O₃RbV in Pbcm, no. 57
functional: DFT (r2SCAN)
electron self-trapping energy: 0.63 eV
depth of the self-trapped electron's level: 1.55 eV
depth of the level of an electron self-trapped on V: 1.55 eV

ThFe4P12 in Im-3
functional: DFT (r2SCAN)
theoretical band gap: 0.78 eV

CuMnS₂ in Pna2₁, no. 33
functional: DFT (r2SCAN)
density: 3.99 g/cm³
energy above competing phases: 25 meV/atom
cohesive energy: 3.94 eV/atom
states at Fermi level: 0.40 per eV per atom

BiBr₂I₄Mo in C2, no. 5
functional: hybrid DFT (HSE06)
theoretical least direct gap: 3.01 eV

Cl₆Li₂Tc in R-3, no. 148
functional: hybrid DFT (HSE06)
theoretical least direct gap: 3.31 eV

ZrTiCoSi2 in I-4m2, neutral Co vacancy, 25-atom cell
functional: DFT (PBEsol)
density of states within about 0.4 eV of the Fermi level: 0.869 states/eV per atom

N₃Rb in P4/mmm, no. 123
functional: DFT (r2SCAN)
hole mass (harmonic mean over directions): 2.181 m_e

Ag₂Cs₂Te₄Zr in C222, no. 21
functional: DFT (r2SCAN)
density: 5.31 g/cm³
energy above competing phases: -50 meV/atom
cohesive energy: 3.39 eV/atom